When Sm incorporated on the W sublattice in W₃Se₄S₂ (space group P6̄m2, No. 187) (site 1a at 0 0 0, in the growth that favours it most) is calculated with r2SCAN+rVV10 with HSE06 band edges (remark: further charges may be stable; The perfect crystal gains by a distortion that a defect or a carrier set off in another calculation, so it is probably unstable at 0 K, and these numbers are for the undistorted form), the formation energy with Fermi level at valence band top (charge 0) is 4.00 eV and the formation energy with Fermi level at valence band top (charge -1) is 4.11 eV.
We ran r2SCAN+rVV10 with HSE06 band edges on O on N's site in C9H7AgN2 (space group P21) (site 2a at 0.02 0.51 0.29, in equilibrium with the phases into which the crystal would decompose) and found that its formation energy with Fermi level at valence band top (charge +1) is 0.78 eV, its formation energy with Fermi level at valence band top (charge 0) is 2.77 eV and its formation energy with Fermi level at valence band top (charge -1) is 6.15 eV.
We ran r2SCAN+rVV10 with HSE06 band edges on a native Mo interstitial in 2H-molybdenum ditelluride (space group P6₃/mmc, No. 194) (in the growth that favours it most) and found that its formation energy with Fermi level at valence band top (charge +2) is 1.83 eV, its formation energy with Fermi level at valence band top (charge +1) is 2.29 eV, its formation energy with Fermi level at valence band top (charge 0) is 3.14 eV, its formation energy with Fermi level at valence band top (charge -1) is 4.13 eV and its formation energy with Fermi level at valence band top (charge -2) is 5.58 eV.
When C incorporated on the O sublattice in triclinic La₂W₂O₉ (site 2i at 0.49 0.15 0.72, in the growth that favours it most) is calculated with r2SCAN with HSE06 band edges (remark: further charges may be stable), the formation energy with Fermi level at valence band top (charge -2) is 10.52 eV.
When antisite As on the Si sublattice in Ba₁₃Sn₈Si₆As₂₂ (space group I4̄2m, No. 121) (site 4d at 0 0.5 0.25, in the growth that favours it most) is calculated with r2SCAN+rVV10 with HSE06 band edges, the formation energy with Fermi level at valence band top (charge +1) is 0.35 eV, the formation energy with Fermi level at valence band top (charge 0) is 1.25 eV and the formation energy with Fermi level at valence band top (charge -1) is 2.25 eV.
We ran r2SCAN with HSE06 band edges on a missing Ca atom in Ca₂SnO₄ (calcium orthostannate) (space group Pbam, No. 55) (in the growth that favours it most) (remark: further charges may be stable) and found that its formation energy with Fermi level at valence band top (charge +4) is 3.36 eV, its formation energy with Fermi level at valence band top (charge +2) is 2.62 eV, its formation energy with Fermi level at valence band top (charge +1) is 3.46 eV, its formation energy with Fermi level at valence band top (charge 0) is 4.68 eV, its formation energy with Fermi level at valence band top (charge -1) is 5.10 eV and its formation energy with Fermi level at valence band top (charge -2) is 6.74 eV.
We ran r2SCAN+rVV10 with HSE06 band edges on a missing Pd atom in PdSeO₃ (palladium selenite) (space group P2₁/m, No. 11) (in equilibrium with the phases into which the crystal would decompose) (remark: further charges may be stable) and found that its formation energy with Fermi level at valence band top (charge -1) is 3.51 eV and its formation energy with Fermi level at valence band top (charge -2) is 4.60 eV.
We ran r2SCAN with HSE06 band edges on Mg incorporated on the Nd sublattice in NdOCl (neodymium oxychloride) (space group P4/nmm, No. 129) (in the growth that favours it most) (remark: further charges may be stable) and found that its formation energy with Fermi level at valence band top (charge +1) is 1.80 eV, its formation energy with Fermi level at valence band top (charge 0) is 2.52 eV and its formation energy with Fermi level at valence band top (charge -1) is 3.54 eV.
We ran r2SCAN with HSE06 band edges on Al on Ti's site in rutile TiO2 (space group P42/mnm) (in the growth that favours it most) (remark: further charges may be stable) and found that its formation energy with Fermi level at valence band top (charge -1) is 1.93 eV.
We ran r2SCAN with HSE06 band edges on S on N's site in CdCN2 (space group R-3m) (in equilibrium with the phases into which the crystal would decompose) and found that its formation energy with Fermi level at valence band top (charge +1) is 1.54 eV, its formation energy with Fermi level at valence band top (charge 0) is 3.90 eV and its formation energy with Fermi level at valence band top (charge -1) is 5.89 eV.
We ran r2SCAN with HSE06 band edges on Y vacancy in YScO2Se (space group P21/m) (in the growth that favours it most) (remark: further charges may be stable) and found that its formation energy with Fermi level at valence band top (charge +1) is 4.09 eV, its formation energy with Fermi level at valence band top (charge -1) is 5.17 eV, its formation energy with Fermi level at valence band top (charge -2) is 5.82 eV and its formation energy with Fermi level at valence band top (charge -3) is 6.76 eV.
We ran r2SCAN with HSE06 band edges on antisite Ge on the Be sublattice in Ag₂BeGeSe₄ (space group I4̄, No. 82) (in the growth that favours it most) (remark: further charges may be stable) and found that its formation energy with Fermi level at valence band top (charge +2) is -0.64 eV, its formation energy with Fermi level at valence band top (charge +1) is 0.22 eV and its formation energy with Fermi level at valence band top (charge 0) is 0.86 eV.
We ran r2SCAN with HSE06 band edges on S vacancy in defect chalcopyrite ZnGa2S4 (space group I-4) (in the growth that favours it most) (remark: further charges may be stable) and found that its formation energy with Fermi level at valence band top (charge +2) is -0.74 eV, its formation energy with Fermi level at valence band top (charge +1) is 0.92 eV, its formation energy with Fermi level at valence band top (charge 0) is 1.74 eV, its formation energy with Fermi level at valence band top (charge -1) is 4.65 eV and its formation energy with Fermi level at valence band top (charge -2) is 7.44 eV.
We ran r2SCAN+rVV10 with HSE06 band edges on Cl on O's site in C10H8Dy2N4O14S (space group C2/c) (site 8f at 0.24 0.4 0.68, in equilibrium with the phases into which the crystal would decompose) (remark: further charges may be stable) and found that its formation energy with Fermi level at valence band top (charge +1) is -0.70 eV.
When antisite Bi on the Sb sublattice in kyawthuite (bismuth antimonate) (space group C2/c, No. 15) (in the growth that favours it most) is calculated with r2SCAN with HSE06 band edges (remark: further charges may be stable), the formation energy with Fermi level at valence band top (charge -1) is 4.37 eV and the formation energy with Fermi level at valence band top (charge -2) is 7.28 eV.
We ran r2SCAN with HSE06 band edges on Al incorporated on the Si sublattice in ilmenite-type magnesium metasilicate (in the growth that favours it most) (remark: further charges may be stable) and found that its formation energy with Fermi level at valence band top (charge 0) is 1.28 eV and its formation energy with Fermi level at valence band top (charge -1) is 3.11 eV.
When a missing Te atom in Cu₂Al₂TeS₃ (space group C2, No. 5) (in the growth that favours it most) is calculated with r2SCAN with HSE06 band edges, the formation energy with Fermi level at valence band top (charge +2) is 0.89 eV, the formation energy with Fermi level at valence band top (charge +1) is 2.26 eV, the formation energy with Fermi level at valence band top (charge 0) is 2.47 eV, the formation energy with Fermi level at valence band top (charge -1) is 4.17 eV, the formation energy with Fermi level at valence band top (charge -2) is 6.22 eV and the formation energy with Fermi level at valence band top (charge -3) is 9.30 eV.
When Cd on Zn's site in CdZn3Se4 (space group Amm2) (site 2a at 0 0 0.5, in the growth that favours it most) is calculated with r2SCAN+rVV10 with HSE06 band edges, the formation energy with Fermi level at valence band top (charge 0) is -0.05 eV.
When a H interstitial in rhombohedral antimony(III) telluride (in the growth that favours it most) is calculated with r2SCAN+rVV10 with HSE06 band edges, the formation energy with Fermi level at valence band top (charge +1) is 1.52 eV.
When a missing O atom in ferroelectric barium aluminate (site 6c at 0.18 0.68 0.74, in the growth that favours it most) is calculated with r2SCAN with HSE06 band edges (remark: further charges may be stable), the formation energy with Fermi level at valence band top (charge +2) is -5.17 eV, the formation energy with Fermi level at valence band top (charge +1) is -2.07 eV and the formation energy with Fermi level at valence band top (charge 0) is 0.97 eV.
When a H interstitial in Sr₃BN₃ (space group P4/mmm, No. 123) (in the growth that favours it most) is calculated with r2SCAN with HSE06 band edges, the formation energy with Fermi level at valence band top (charge +1) is -0.62 eV, the formation energy with Fermi level at valence band top (charge 0) is 0.70 eV and the formation energy with Fermi level at valence band top (charge -1) is 2.20 eV.
When a missing As atom in GeSi₂As₃ (space group C2/m, No. 12) (site 4i at 0.34 0 0.95, in the growth that favours it most) is calculated with r2SCAN+rVV10 with HSE06 band edges (remark: further charges may be stable), the formation energy with Fermi level at valence band top (charge 0) is 2.35 eV, the formation energy with Fermi level at valence band top (charge -1) is 2.50 eV, the formation energy with Fermi level at valence band top (charge -2) is 3.71 eV and the formation energy with Fermi level at valence band top (charge -3) is 5.15 eV.
When Ga vacancy in CaGa2O4 (space group P21/c) (site 4e at 0.3 0.1 0.89, in the growth that favours it most) is calculated with r2SCAN with HSE06 band edges (remark: further charges may be stable), the formation energy with Fermi level at valence band top (charge -3) is 12.41 eV.
When F vacancy in Ba3AlF9 (space group Pnma) (site 4c at 0.36 0.25 0.65, in the growth that favours it most) is calculated with r2SCAN with HSE06 band edges, the formation energy with Fermi level at valence band top (charge +1) is -5.45 eV, the formation energy with Fermi level at valence band top (charge 0) is 1.23 eV and the formation energy with Fermi level at valence band top (charge -1) is 9.22 eV.